Computed values

Crystal  Symmetry  Theory  Result
Ti3V3Pd2  R32, No. 155  r2SCAN  field gradient Vzz (Ti) 3.74 ×10²¹ V/m²; field gradient's asymmetry (Ti) 0.16; quadrupole coupling size (Ti) 22.4 MHz; highest NQR line (Ti) 4.78 MHz; field gradient Vzz (V) 4.36 ×10²¹ V/m²; field gradient's asymmetry (V) 0.10
Sc2Rh5SnGe2  P4/mbm  r2SCAN  field gradient Vzz (Ge) -5.37 ×10²¹ V/m²; field gradient's asymmetry (Ge) 0.01; quadrupole coupling size (Ge) 25.4 MHz; highest NQR line (Ge) 4.24 MHz
Pd6Au2Ga  P42/mnm, No. 136  r2SCAN  field gradient Vzz (Ga) 4.18 ×10²¹ V/m²; field gradient's asymmetry (Ga) 0.04; quadrupole coupling size (Ga) 17.3 MHz; highest NQR line (Ga) 8.65 MHz
beta-NiB4O7  -  r²SCAN+U  field gradient Vzz (Ni) 9.41 ×10²¹ V/m²; field gradient's asymmetry (Ni) 0.32; quadrupole coupling size (Ni) 36.9 MHz; highest NQR line (Ni) 18.7 MHz
La2Pd3AgSb4  P-4m2, No. 115  r2SCAN  field gradient Vzz (La) 2.23 ×10²¹ V/m²; field gradient's asymmetry (La) 0.61; quadrupole coupling size (La) 11.1 MHz; highest NQR line (La) 2.28 MHz; field gradient Vzz (Ag) -1.30 ×10²¹ V/m²; field gradient's asymmetry (Ag) 0.00
TlCuTiSe3  P21/m, No. 11  r2SCAN  field gradient Vzz (Ti) -2.46 ×10²¹ V/m²; field gradient's asymmetry (Ti) 0.17; quadrupole coupling size (Ti) 14.7 MHz; highest NQR line (Ti) 3.14 MHz
Zr2NbZn6  P6/mmm, No. 191  r2SCAN  field gradient Vzz (Zr) -14.2 ×10²¹ V/m²; field gradient's asymmetry (Zr) 0.00; quadrupole coupling size (Zr) 60.3 MHz; highest NQR line (Zr) 18.1 MHz; field gradient Vzz (Nb) -14.8 ×10²¹ V/m²; field gradient's asymmetry (Nb) 0.00
Hg3GeTe2F6  P-3m1  r²SCAN+rVV10  field gradient Vzz (Ge) 0.71 ×10²¹ V/m²; field gradient's asymmetry (Ge) 0.00; quadrupole coupling size (Ge) 3.37 MHz; highest NQR line (Ge) 0.562 MHz; field gradient Vzz (Te) -12.8 ×10²¹ V/m²; field gradient's asymmetry (Te) 0.00
HgH2SeBr2  Cmc21, No. 36  r²SCAN+rVV10  field gradient Vzz (Br) -20.2 ×10²¹ V/m²; field gradient's asymmetry (Br) 0.71; quadrupole coupling size (Br) 151 MHz; highest NQR line (Br) 81.6 MHz
CaNi5  Imma, No. 74  r2SCAN  field gradient Vzz (Ca) 2.42 ×10²¹ V/m²; field gradient's asymmetry (Ca) 0.00; quadrupole coupling size (Ca) 2.39 MHz; highest NQR line (Ca) 0.512 MHz
BaPr2MnS5  I4/mcm, No. 140  r2SCAN  field gradient Vzz (Ba) -3.48 ×10²¹ V/m²; field gradient's asymmetry (Ba) 0.00; quadrupole coupling size (Ba) 19.8 MHz; highest NQR line (Ba) 9.92 MHz; field gradient Vzz (Mn) -3.60 ×10²¹ V/m²; field gradient's asymmetry (Mn) 0.00
Cs2PaTe3O12  R-3m  r2SCAN  field gradient Vzz (Cs) -2.06 ×10²¹ V/m²; field gradient's asymmetry (Cs) 0.00; quadrupole coupling size (Cs) 0.171 MHz; highest NQR line (Cs) 0.037 MHz; field gradient Vzz (Te) -10.4 ×10²¹ V/m²; field gradient's asymmetry (Te) 0.61
Sc3RhIn3Si2  P-62m, No. 189  r2SCAN  field gradient Vzz (In) -12.3 ×10²¹ V/m²; field gradient's asymmetry (In) 0.43; quadrupole coupling size (In) 230 MHz; highest NQR line (In) 37.8 MHz; field gradient Vzz (Si) -2.54 ×10²¹ V/m²; field gradient's asymmetry (Si) 0.00
Ca3SiO4Cl2  P21/c, No. 14  r2SCAN  field gradient Vzz (Si) 1.82 ×10²¹ V/m²; field gradient's asymmetry (Si) 0.32
La3SnS6  Cmc21, No. 36  r²SCAN+rVV10  field gradient Vzz (Sn) 4.09 ×10²¹ V/m²; field gradient's asymmetry (Sn) 0.94
Mg2Pd4Pt2P  I4/mmm, No. 139  r2SCAN  field gradient Vzz (Mg) 0.37 ×10²¹ V/m²; field gradient's asymmetry (Mg) 0.00; quadrupole coupling size (Mg) 1.77 MHz; highest NQR line (Mg) 0.530 MHz; field gradient Vzz (P) -2.11 ×10²¹ V/m²; field gradient's asymmetry (P) 0.00